r²SCAN predicts that NbPSi (space group Pnma, No. 62) has a unit cell volume of 181.0 Å³ and a number of atoms in the cell of 12. r²SCAN+rVV10 gives phosphoryl nitride (space group Cc, No. 9) a unit cell volume (12 atoms) of 146.8 Å³. r²SCAN gives YZn2Ga (space group P63/mmc) a unit cell volume of 147.9 Å³, a number of formula units Z of 2 and a volume per atom of 18.49 Å³. HSE12 predicts that nickel (space group Pm3̄n, No. 223) (remark: doubtful) has a unit cell volume (8 atoms) of 92.75 Å³.